Simulation summary

formula; symmetry; functional; remark; bulk over shear modulus; longitudinal sound speed [km/s]; transverse sound speed [km/s]; mean sound speed [km/s]; Debye temperature [K]; minimum lattice thermal conductivity [W/(m K)]
GaAgSiS4; I-4, no. 82; r²SCAN; -; 2.20; 4.44; 2.36; 2.64; 280; 0.65
CeNiAl4; Cmcm; r²SCAN; metallic, and in good metals electrons carry most of the heat; 1.27; 6.12; 3.79; 4.18; 478; 1.1
Bi2La2Ba2P; I4/mmm, no. 139; r2SCAN+rVV10; metallic, and in good metals electrons carry most of the heat; 1.97; 3.32; 1.83; 2.04; 178; 0.33
Rh3GdSi2; P6/mmm, no. 191; r²SCAN; metallic, and in good metals electrons carry most of the heat; 1.74; 6.06; 3.46; 3.84; 454; 1.1
Rh2LaAs; Cmcm, no. 63; r²SCAN; metallic, and in good metals electrons carry most of the heat; 2.68; 4.78; 2.39; 2.68; 297; 0.74
GaNi4Y2Ge3; P-4m2, no. 115; r²SCAN; metallic, and in good metals electrons carry most of the heat; 2.43; 5.29; 2.73; 3.05; 363; 0.95
Al4Au8Ca; I4/mmm, no. 139; r²SCAN; metallic, and in good metals electrons carry most of the heat; 3.73; 3.49; 1.55; 1.75; 200; 0.54
ZnPt6Ba2Si; R-3m, no. 166; r²SCAN; metallic, and in good metals electrons carry most of the heat; 3.77; 3.52; 1.56; 1.76; 189; 0.48
La2Ge2Bi; Cmmm; r2SCAN+rVV10; metallic, and in good metals electrons carry most of the heat; 3.14; 3.44; 1.62; 1.83; 181; 0.41
AgNbS4; P1; r²SCAN; -; 2.80; 3.19; 1.57; 1.76; 184; 0.43
FeLiF4; C2/c, no. 15; r2SCAN+U; -; 1.53; 5.06; 2.99; 3.31; 414; 1.1
Chevrel-phase Mo6TmS8; -; r²SCAN; metallic, and in good metals electrons carry most of the heat; 2.10; 5.10; 2.75; 3.07; 349; 0.86